DFT results

| crystal | symmetry | method | vibrational contribution to the entropy at 50 K [J/(mol K)] | vibrational contribution to the entropy at 100 K [J/(mol K)] | vibrational contribution to the entropy at 200 K [J/(mol K)] | vibrational contribution to the entropy at 298 K [J/(mol K)] | vibrational contribution to the entropy at 600 K [J/(mol K)] | vibrational contribution to the entropy at 1000 K [J/(mol K)] |
|---|---|---|---|---|---|---|---|---|
| beta-tin(II) tetraborate (SnB4O7) | - | DFT (r2SCAN) | 8 | 28 | 77 | 128 | 269 | 402 |
| copper gallium iodide CuGaI₄ | I4̄, #82 | r2SCAN+rVV10 | 67.2 | 139.2 | 231.6 | 288.6 | 391.8 | 468.0 |
| CdPbOCl₂ | P2₁/c, #14 | DFT (r2SCAN) | 34.0 | 79.0 | 144.5 | 189.0 | 272.0 | 335.0 |
| barium copper antimonide BaCuSb | P6₃/mmc, #194 | r2SCAN+rVV10 | 21.0 | 56.1 | 102.6 | 131.4 | 183.0 | 221.1 |